Computed values

According to r2SCAN+rVV10 shifted to the HSE06 gap, Rb3SmTb2Te6 (C2/m, no. 12) (remark: 4f levels left out) has a theoretical absorption threshold measured from the band-gap energy of 0.89 eV, an optical absorption edge at 10 μm⁻¹ (direct transitions only) of 2.89 eV, a direct absorption coefficient at 589 nm of 0.00 per μm and a theoretical maximum power conversion efficiency of a 0.5 μm thick solar cell from direct absorption of 4.5 %.
At the r2SCAN shifted to the HSE06 gap + SOC level, Ag3Bi3SnS8 (R-3m, no. 166) shows a theoretical absorption threshold measured from the band-gap energy of 0.58 eV, an optical absorption edge at 10 μm⁻¹ (direct transitions only) of 1.74 eV, a direct absorption coefficient at 589 nm of 28 per μm and a theoretical maximum power conversion efficiency of a 0.5 μm thick solar cell from direct absorption of 17.2 %.
At the r2SCAN+U shifted to the HSE06 gap level, Mn4(P4O13)(PO4)(P2O7) (P-1, no. 2) shows a theoretical absorption threshold measured from the band-gap energy of 0.06 eV, an optical absorption edge at 10 μm⁻¹ (direct transitions only) of 3.07 eV, a direct absorption coefficient at 589 nm of 0.00 per μm and a theoretical maximum power conversion efficiency of a 0.5 μm thick solar cell from direct absorption of 16.5 %.
According to r2SCAN+rVV10 shifted to the HSE06 gap, ZnGa2Te2S2 (P1, no. 1) has a theoretical absorption threshold measured from the band-gap energy of 0.13 eV, an optical absorption edge at 10 μm⁻¹ (direct transitions only) of 2.98 eV, a direct absorption coefficient at 589 nm of 0.00 per μm and a theoretical maximum power conversion efficiency of a 0.5 μm thick solar cell from direct absorption of 12.2 %.
At the r2SCAN+U+rVV10 shifted to the HSE06 gap level, KFe2Br8 (C2/m, no. 12) shows a theoretical absorption threshold measured from the band-gap energy of 0.09 eV, an optical absorption edge at 10 μm⁻¹ (direct transitions only) of 1.75 eV and a theoretical maximum power conversion efficiency of a 0.5 μm thick solar cell from direct absorption of 30.1 %.
According to r2SCAN+rVV10 shifted to the HSE06 gap, Pb2ScPaS6 (R3, no. 146) has a theoretical absorption threshold measured from the band-gap energy of 0.35 eV, an optical absorption edge at 10 μm⁻¹ (direct transitions only) of 2.93 eV, a direct absorption coefficient at 589 nm of 0.00 per μm and a theoretical maximum power conversion efficiency of a 0.5 μm thick solar cell from direct absorption of 7.1 %.
At the r2SCAN shifted to the HSE06 gap level, SrAl2As2 (P63/mmc) shows a theoretical absorption threshold measured from the band-gap energy of 0.98 eV, an optical absorption edge at 10 μm⁻¹ (direct transitions only) of 2.43 eV, a direct absorption coefficient at 589 nm of 2.6 per μm and a theoretical maximum power conversion efficiency of a 0.5 μm thick solar cell from direct absorption of 9.0 %.
At the r2SCAN+rVV10 shifted to the HSE06 gap level, AcPSe (I4mm, no. 107) shows a theoretical absorption threshold measured from the band-gap energy of 0.13 eV, an optical absorption edge at 10 μm⁻¹ (direct transitions only) of 2.43 eV, a direct absorption coefficient at 589 nm of 6.3 per μm and a theoretical maximum power conversion efficiency of a 0.5 μm thick solar cell from direct absorption of 13.1 %.
According to r2SCAN+U shifted to the HSE06 gap, Sr4TiMo3O12 (P2/m) has a theoretical absorption threshold measured from the band-gap energy of 0.19 eV, an optical absorption edge at 10 μm⁻¹ (direct transitions only) of 1.38 eV and a theoretical maximum power conversion efficiency of a 0.5 μm thick solar cell from direct absorption of 27.0 %.
At the r2SCAN shifted to the HSE06 gap level, KAg2SnF8 (P2/m) shows a theoretical absorption threshold measured from the band-gap energy of 0.01 eV, an optical absorption edge at 10 μm⁻¹ (direct transitions only) of 1.39 eV, a direct absorption coefficient at 589 nm of 9.3 per μm and a theoretical maximum power conversion efficiency of a 0.5 μm thick solar cell from direct absorption of 23.3 %.
According to r2SCAN shifted to the HSE06 gap, MgCuP (P4/nmm, no. 129) has a theoretical absorption threshold measured from the band-gap energy of 0.63 eV, an optical absorption edge at 10 μm⁻¹ (direct transitions only) of 2.07 eV, a direct absorption coefficient at 589 nm of 13 per μm and a theoretical maximum power conversion efficiency of a 0.5 μm thick solar cell from direct absorption of 12.0 %.
According to r2SCAN+rVV10 shifted to the HSE06 gap, C10H6Cl4GaNSe2 (P-1) has a theoretical absorption threshold measured from the band-gap energy of 0.11 eV, an optical absorption edge at 10 μm⁻¹ (direct transitions only) of 2.17 eV, a direct absorption coefficient at 589 nm of 5.3 per μm and a theoretical maximum power conversion efficiency of a 0.5 μm thick solar cell from direct absorption of 24.3 %.
According to r2SCAN+rVV10 shifted to the HSE06 gap, Y2OTe2 (Ibam, no. 72) has a theoretical absorption threshold measured from the band-gap energy of 1.51 eV and a theoretical maximum power conversion efficiency of a 0.5 μm thick solar cell from direct absorption of 3.3 %.